LDA run on monoclinic CaCdV2O7 (#5) (remark: doubtful) finished: directional harmonic mean hole mass ⟨1/m_h*⟩⁻¹ = 3.282 mₑ
GGA-PBEsol run on monoclinic KTlO (#12), -0.8% axial strain in the [100] direction finished: directional harmonic mean hole mass ⟨1/m_h*⟩⁻¹ = 1.534 mₑ
r²SCAN+D3(BJ)-ATM run on monoclinic Ba2La2O2S3 (#12) (remark: doubtful) finished: directional harmonic mean hole mass ⟨1/m_h*⟩⁻¹ = 2.271 mₑ
MS0 run on Sr3SeTe2 (P-3m1) finished: directional harmonic mean hole mass ⟨1/m_h*⟩⁻¹ = 0.451 mₑ
r²SCAN+rVV10 run on orthorhombic ordered NaVBr2.5Cl0.5 (#38) (remark: not the ground state; doubtful) finished: directional harmonic mean hole mass ⟨1/m_h*⟩⁻¹ = 2.510 mₑ
r²SCAN run on trigonal ordered Hg0.375Mg0.625S0.875Se0.125 (#156), (0001)-plane biaxial strain: +2% finished: directional harmonic mean hole mass ⟨1/m_h*⟩⁻¹ = 0.422 mₑ, total energy per atom referenced to zero strain = 5.661 meV atom⁻¹, mean in-plane normal stress in the tension-positive convention = 1.871 GPa
SCAN run on Ge2SeTe (Pmc21) finished: directional harmonic mean hole mass ⟨1/m_h*⟩⁻¹ = 0.471 mₑ
r²SCAN+D3(BJ) run on C12H6N2O2S (P21/c) (remark: doubtful: the result may have an error that comes from the set-up or the analysis) finished: directional harmonic mean hole mass ⟨1/m_h*⟩⁻¹ = 3.225 mₑ
GLLB-SC run on cubic SrSiCl6 (#225), fixed BaSiCl6 cell (remark: doubtful) finished: directional harmonic mean hole mass ⟨1/m_h*⟩⁻¹ = 3.306 mₑ
TASK run on triclinic SrK2SiS3Se (#1) finished: directional harmonic mean hole mass ⟨1/m_h*⟩⁻¹ = 1.571 mₑ
GGA-PBEsol run on PbMgZn2Se2Te2 (Cm) finished: directional harmonic mean hole mass ⟨1/m_h*⟩⁻¹ = 0.643 mₑ, Hill shear modulus = 17.21 GPa, Hill Young's modulus E_H = 45.99 GPa, ν_H = 0.337, polycrystalline P-wave velocity = 3.389 km s⁻¹
HISS run on SrCa3SiGeO8 (C2) (remark: doubtful) finished: directional harmonic mean hole mass ⟨1/m_h*⟩⁻¹ = 1.873 mₑ
BEEF-vdW run on Zn6S2Te3Se (P1), at 4 GPa finished: directional harmonic mean hole mass ⟨1/m_h*⟩⁻¹ = 0.297 mₑ
r²SCAN run on monoclinic MgPb4S4Se (#12) finished: directional harmonic mean hole mass ⟨1/m_h*⟩⁻¹ = 0.232 mₑ
mTASK run on monoclinic LaNbS4 (#15) (remark: doubtful) finished: directional harmonic mean hole mass ⟨1/m_h*⟩⁻¹ = 0.675 mₑ
r²SCAN run on rhombohedral Al7PAs2Sb4 (#160), at 6 GPa finished: directional harmonic mean hole mass ⟨1/m_h*⟩⁻¹ = 0.306 mₑ
r²SCAN-L run on CdZn3Se3Te (Pmm2) finished: directional harmonic mean hole mass ⟨1/m_h*⟩⁻¹ = 0.262 mₑ
r²SCAN run on chalcopyrite copper gallium sulfide, under uniaxial strain of -3% in the [110] direction, other dimensions fixed finished: directional harmonic mean hole mass ⟨1/m_h*⟩⁻¹ = 0.483 mₑ, tension-positive uniaxial stress = -4.663 GPa [expt.: unstrained CuGaS2 (chalcopyrite, I-42d): hole mass = 0.69 m_e]
r²SCAN run on ScTlS2 (R-3m) finished: directional harmonic mean hole mass ⟨1/m_h*⟩⁻¹ = 0.337 mₑ
r²SCAN run on tetragonal Zn5In2S8 (#119), +1.6% axial strain in the [110] direction finished: directional harmonic mean hole mass ⟨1/m_h*⟩⁻¹ = 0.556 mₑ
r²SCAN run on monoclinic ordered In0.5Ga1.5Se2Te (#8) finished: directional harmonic mean hole mass ⟨1/m_h*⟩⁻¹ = 0.789 mₑ
GGA-PBEsol run on monoclinic RbMgAuSe2 (#13) (remark: doubtful: it relaxed to a cell whose proportions differ from the given one's by over 8%) finished: directional harmonic mean hole mass ⟨1/m_h*⟩⁻¹ = 0.544 mₑ, Hill shear modulus = 7.38 GPa, Hill Young's modulus E_H = 19.92 GPa, ν_H = 0.350, polycrystalline P-wave velocity = 2.383 km s⁻¹
r²SCAN+D3(BJ)-ATM run on YLuSi2O7 (C2) finished: directional harmonic mean hole mass ⟨1/m_h*⟩⁻¹ = 2.533 mₑ, frequency of the highest optical mode at Γ in the computed cell = 1092 cm⁻¹, ΔH_mix relative to Y2Si2O7 (C2/m) and Lu2Si2O7 (C2/m) = -0.582 meV atom⁻¹
GGA-PBEsol run on tetragonal CsLiCdS2 (#119) finished: directional harmonic mean hole mass ⟨1/m_h*⟩⁻¹ = 0.688 mₑ, Hill shear modulus = 16.80 GPa, Hill Young's modulus E_H = 41.93 GPa, C11 = 63.42 GPa, C12 = 11.32 GPa